Calculated properties

Compound & Symmetry & Theory & Remark & Result \\
\hline
rhombohedral aluminium monoxycarbide (Al2CO) & R-3m, #166 & r2SCAN + spin-orbit coupling & The undoped crystal's own electrons and holes change the coefficient by 10 μV/K or more up to 10¹⁸ per cm³ at 900 K, and the second set's often at heavier doping and lower temperature too. Those values hang on the gap, and on giving electrons and holes the same relaxation time. r2SCAN usually makes a gap too narrow. HSE06 gives these bands a gap of 1.76 eV & undoped Seebeck coefficient at 900 K in the density-of-states scattering model -665 uV/K \\
orthorhombic Sc2TeSe2 & Immm, #71 & r2SCAN + spin-orbit coupling & The undoped crystal's own electrons and holes change the coefficient by 10 μV/K or more up to 10¹⁸ per cm³ at 900 K, and the second set's often at heavier doping and lower temperature too. Those values hang on the gap, and on giving electrons and holes the same relaxation time. r2SCAN usually makes a gap too narrow. HSE06 gives these bands a gap of 1.16 eV & undoped Seebeck coefficient at 600 K in the density-of-states scattering model 603 uV/K; undoped Seebeck coefficient at 900 K in the density-of-states scattering model 393 uV/K \\
SrRh2(SeO3)4 & P2/m & r2SCAN + spin-orbit coupling & - & undoped Seebeck coefficient at 900 K in the density-of-states scattering model -31 uV/K \\
monoclinic InTeBr & P2_1/c, #14 & r2SCAN + spin-orbit coupling & - & undoped Seebeck coefficient at 900 K in the density-of-states scattering model 48 uV/K \\
tetragonal bismuth oxysulphide (Bi2O2S) & I4/mmm, #139 & r2SCAN + spin-orbit coupling & The undoped crystal's own electrons and holes change the coefficient by 10 μV/K or more up to 10¹⁹ per cm³ at 900 K, and the second set's often at heavier doping and lower temperature too. Those values hang on the gap, and on giving electrons and holes the same relaxation time. r2SCAN usually makes a gap too narrow. HSE06 gives these bands a gap of 1.27 eV & undoped Seebeck coefficient at 600 K in the density-of-states scattering model -698 uV/K; undoped Seebeck coefficient at 900 K in the density-of-states scattering model -441 uV/K \\
tetragonal Mg2Cd3TeS4 & I-4m2, #119 & r2SCAN + spin-orbit coupling & - & undoped Seebeck coefficient at 900 K in the density-of-states scattering model -714 uV/K \\
monoclinic KSb2 & C2/m, #12 & HSE06 + spin-orbit coupling & - & undoped Seebeck coefficient at 600 K in the density-of-states scattering model -524 uV/K; undoped Seebeck coefficient at 900 K in the density-of-states scattering model -346 uV/K \\
orthorhombic SrYAgTe2S & Cmcm, #63 & HSE06 + spin-orbit coupling & - & undoped Seebeck coefficient at 900 K in the density-of-states scattering model -259 uV/K \\
Mg6Bi2PN & Fm-3m & HSE06 + spin-orbit coupling & - & undoped Seebeck coefficient at room temperature in the density-of-states scattering model -857 uV/K; undoped Seebeck coefficient at 600 K in the density-of-states scattering model -294 uV/K; undoped Seebeck coefficient at 900 K in the density-of-states scattering model -166 uV/K \\
anti-Ruddlesden–Popper Ca4As2O & I4/mmm & HSE06 + spin-orbit coupling & - & undoped Seebeck coefficient at 900 K in the density-of-states scattering model -890 uV/K \\
rhombohedral silver orthoarsenate (Ag3AsO4) & R3c, #161 & r2SCAN + spin-orbit coupling & The undoped crystal's own electrons and holes change the coefficient by 10 μV/K or more up to 10¹⁸ per cm³ at 300 K, up to 10²⁰ at 600 K and up to 10²⁰ at 900 K, and the second set's often at heavier doping and lower temperature too. Those values, of which some even have their sign reversed, hang on the gap, and on giving electrons and holes the same relaxation time. r2SCAN usually makes a gap too narrow. HSE06 gives these bands a gap of 1.40 eV & undoped Seebeck coefficient at room temperature in the density-of-states scattering model -617 uV/K; undoped Seebeck coefficient at 600 K in the density-of-states scattering model -310 uV/K; undoped Seebeck coefficient at 900 K in the density-of-states scattering model -214 uV/K \\
orthorhombic ordered Cd0.5Zn0.5Se & Pmn2_1, #31 & HSE06 + spin-orbit coupling & - & undoped Seebeck coefficient at 900 K in the density-of-states scattering model -996 uV/K \\
cubic ordered ZnTe0.75Se0.25 & P-43m, #215 & r2SCAN + spin-orbit coupling & - & undoped Seebeck coefficient at 900 K in the density-of-states scattering model -724 uV/K \\
tetragonal Rb2PdI2Br4 & I4/mmm, #139 & r2SCAN + spin-orbit coupling & The undoped crystal's own electrons and holes change the coefficient by 10 μV/K or more up to 10¹⁸ per cm³ at 300 K, up to 10¹⁹ at 600 K and up to 10²⁰ at 900 K, and the second set's often at heavier doping and lower temperature too. Those values, of which some even have their sign reversed, hang on the gap, and on giving electrons and holes the same relaxation time. r2SCAN usually makes a gap too narrow. HSE06 gives these bands a gap of 0.85 eV & undoped Seebeck coefficient at room temperature in the density-of-states scattering model -531 uV/K; undoped Seebeck coefficient at 600 K in the density-of-states scattering model -304 uV/K; undoped Seebeck coefficient at 900 K in the density-of-states scattering model -229 uV/K \\
HfAuGa & P-6m2 & r2SCAN + spin-orbit coupling & The undoped crystal's own electrons and holes change the coefficient by 10 μV/K or more up to 10²¹ per cm³ at 300 K, up to 10²¹ at 600 K and up to 10²¹ at 900 K, and the second set's often at heavier doping and lower temperature too. Those values, of which some even have their sign reversed, hang on the overlap, and on giving electrons and holes the same relaxation time. HSE06 gives these bands no gap & undoped Seebeck coefficient at room temperature in the density-of-states scattering model 70 uV/K; undoped Seebeck coefficient at 600 K in the density-of-states scattering model 98 uV/K; undoped Seebeck coefficient at 900 K in the density-of-states scattering model 86 uV/K \\
low-temperature monoclinic barium bismuth oxide & P2_1/c, #14 & HSE06 + spin-orbit coupling & - & undoped Seebeck coefficient at 600 K in the density-of-states scattering model -468 uV/K; undoped Seebeck coefficient at 900 K in the density-of-states scattering model -315 uV/K \\